- Y<sub>3</sub>Ni<sub>2</sub>Au (space group P4/mmm, #123), with the lattice vectors of Y<sub>3</sub>Ni<sub>2</sub>Cu: PBEsol+DMFT linear specific heat coefficient γ 10.812 mJ/(mol K²)
- CoPtNi<sub>2</sub> (space group F222, #22): PBEsol+DMFT linear specific heat coefficient γ 88.72 mJ/(mol K²)
- Na<sub>2</sub>RhSbSe<sub>4</sub> (space group P2/m, #10), 1/1 SL: PBEsol+DMFT linear specific heat coefficient γ 0.656 mJ/(mol K²)
- ScCr4C4 (space group I4/m): PBEsol+DMFT linear specific heat coefficient γ 21.708 mJ/(mol K²)
- CaLaCo<sub>4</sub>As<sub>4</sub> (space group P4/mmm, #123): PBEsol+DMFT linear specific heat coefficient γ 66.96 mJ/(mol K²)
- VSb<sub>4</sub> (space group C2/c, #15): PBEsol+DMFT linear specific heat coefficient γ 18.445 mJ/(mol K²)
- CoNi4 (space group I4/m): PBEsol+DMFT linear specific heat coefficient γ 136.60 mJ/(mol K²)
- TaVSe<sub>5</sub> (space group P-1, #2): PBEsol+DMFT linear specific heat coefficient γ 14.420 mJ/(mol K²)
- Fe<sub>2</sub>CoNiB<sub>4</sub> (space group Cm, #8): PBEsol+DMFT linear specific heat coefficient γ 47.096 mJ/(mol K²)
- MgScNi, (001)-cut slab, ~8 Å thick, indexed on the ordered crystal's axes: PBEsol+DMFT linear specific heat coefficient γ 6.552 mJ/(mol K²)
- MgRuGa (space group Pmmm, #47): PBEsol+DMFT linear specific heat coefficient γ 4.302 mJ/(mol K²)
- PtPdSn (space group C2/m): PBEsol+DMFT linear specific heat coefficient γ 3.069 mJ/(mol K²)
- Co<sub>3</sub>Ni (space group Pm-3m, #221), (111) face, 8.0 Å thick film: PBEsol+DMFT linear specific heat coefficient γ 94.40 mJ/(mol K²)
- TiFeNiAl (space group F-43m), +3% biaxial strain in the (001) plane: PBEsol+DMFT linear specific heat coefficient γ 11.780 mJ/(mol K²)
- NbW<sub>3</sub> (space group Fm-3m, #225): PBEsol+DMFT linear specific heat coefficient γ 4.160 mJ/(mol K²)
- BaSrRuNbO6 (space group F-43m), 1 + 1 superlattice: PBEsol+DMFT linear specific heat coefficient γ 46.21 mJ/(mol K²)
- ε-dititanium nitride (Ti2N) (space group P4<sub>2</sub>/mnm, #136): PBEsol+DMFT linear specific heat coefficient γ 4.254 mJ/(mol K²)
- NbVW2 (space group Fm-3m): PBEsol+DMFT linear specific heat coefficient γ 6.940 mJ/(mol K²)
- TiIrPdCu (space group F-43m, #216): PBEsol+DMFT linear specific heat coefficient γ 2.464 mJ/(mol K²)
- HfNbMn<sub>2</sub> (space group Fm-3m, #225): PBEsol+DMFT linear specific heat coefficient γ 12.412 mJ/(mol K²)
- Y<sub>2</sub>Fe<sub>2</sub>CSn<sub>2</sub> (space group C2/m, #12): PBEsol+DMFT linear specific heat coefficient γ 15.043 mJ/(mol K²)
- FeCoGaSi (space group F-43m, #216): PBEsol+DMFT linear specific heat coefficient γ 7.504 mJ/(mol K²)
- Rh<sub>3</sub>As<sub>2</sub> (space group P-3m1, #164): PBEsol+DMFT linear specific heat coefficient γ 20.670 mJ/(mol K²)
- Mo<sub>6</sub>SnPb (space group Pm-3, #200): PBEsol+DMFT linear specific heat coefficient γ 12.072 mJ/(mol K²)